First-principles data

[r2SCAN+rVV10] Mo (110)/Ag2BaSnSe4 (100) junction (remark: this method failed a lab check: work of separation): separation work = 2.19 J/m^2
[r2SCAN+rVV10] Ti5Si3 (0001)/tetragonal MoO2 (100) junction: separation work = 3.51 J/m^2, shortest distance across the interface = 1.90 Å, contact potential difference V_CPD = -3.37 eV
[r2SCAN+rVV10] TiO2 (101) [I4_1/amd]/MgCl2 (0001) junction: separation work = 0.21 J/m^2, shortest distance across the interface = 2.90 Å, interface dipole = 0.06 eV
[r2SCAN+rVV10] Ba2ZnBi2 (011)/Sb2TeSe2 (0001) junction, lattice match 2: separation work = 0.408 J/m^2, shortest distance across the interface = 3.19 Å
[r2SCAN+rVV10] P63/mmc AlTi4N3(0001) on Imma Zn2SnO4(101) [spinel (111)] (remark: this method failed a lab check: work of separation): separation work = 2.79 J/m^2
[r2SCAN+rVV10] SrMg2As2 (0001)/ZnSe (111)A junction, lattice match 2: separation work = 0.941 J/m^2, shortest distance across the interface = 2.55 Å, interface dipole = -0.641 eV
[r2SCAN+rVV10] MoP (10-10)/Ba3As14 (001) junction (remark: this method failed a lab check: work of separation): separation work = 0.58 J/m^2
[r2SCAN+rVV10] ScAl3 (100)/LaNbO4 (010) junction (remark: this method failed a lab check: work of separation): separation work = 1.16 J/m^2
[r2SCAN+rVV10] CoAl (111)/Cu3Au (111) junction: separation work = 3.40 J/m^2, shortest distance across the interface = 2.31 Å, contact potential difference V_CPD = -0.501 eV
[r2SCAN+rVV10] Pm-3m SrHg(110) on Immm V3B4(110): separation work = 2.17 J/m^2, shortest distance across the interface = 2.37 Å, contact potential difference V_CPD = -1.94 eV
[r2SCAN+rVV10] R-3c Cr2O3(0001) on Fm-3m Na2Te(111): separation work = 1.10 J/m^2, shortest distance across the interface = 2.42 Å, interface dipole = 1.09 eV
[r2SCAN+rVV10] Ti (0001)/TaO2 (100) junction: separation work = 4.18 J/m^2, shortest distance across the interface = 2.03 Å, contact potential difference V_CPD = 0.47 eV
[r2SCAN+rVV10] In (101)/ZnTe (111)B junction, lattice match 2 (remark: this method failed a lab check: work of separation): separation work = 0.741 J/m^2
[r2SCAN+rVV10] Na (110)/Ti2Se (100) junction, lattice match 2: separation work = 1.03 J/m^2, shortest distance across the interface = 2.89 Å, contact potential difference V_CPD = -0.933 eV
[r2SCAN+rVV10] Fm-3m ZrC(100) on F-43m ZnS(110), fit 2 (remark: this method failed a lab check: work of separation): separation work = 0.801 J/m^2
[r2SCAN+rVV10] OsP2 (010)/Si (111) junction, lattice match 2: separation work = 2.32 J/m^2, shortest distance across the interface = 2.27 Å, interface dipole = -0.0181 eV
[r2SCAN+rVV10] Ar (100)/BaTiF6 (10-10) junction: separation work = 0.0848 J/m^2, shortest distance across the interface = 3.35 Å, interface dipole = 0.0252 eV
[r2SCAN+rVV10] Os (0001)/AlInAs2 (100) [zincblende (110)] junction, lattice match 2 (remark: this method failed a lab check: work of separation): separation work = 2.94 J/m^2
[r2SCAN+rVV10] Mo2N (100)/Mo (111) junction, lattice match 2: separation work = 3.95 J/m^2, shortest distance across the interface = 2.04 Å, contact potential difference V_CPD = 0.0284 eV
[r2SCAN+rVV10] HgIn (01-12)/TbN (100) junction (remark: this method failed a lab check: work of separation): separation work = 0.952 J/m^2
[r2SCAN+rVV10] Pbca HfO2(001) on Fm-3m BaSe(100), fit 2: separation work = 0.912 J/m^2, shortest distance across the interface = 2.53 Å, interface dipole = 1.96 eV
[r2SCAN+rVV10] Na (110)/InGaN2 (110) [wurtzite (10-10)] junction (remark: this method failed a lab check: work of separation): separation work = 1.33 J/m^2
[r2SCAN+rVV10] Pnma PtSi(100) on P4mm BaTiO3(100) (remark: this method failed a lab check: work of separation): separation work = 1.82 J/m^2
[r2SCAN+rVV10] Ti5Si4 (100)/AlSb (110) junction (remark: this method failed a lab check: work of separation): separation work = 1.90 J/m^2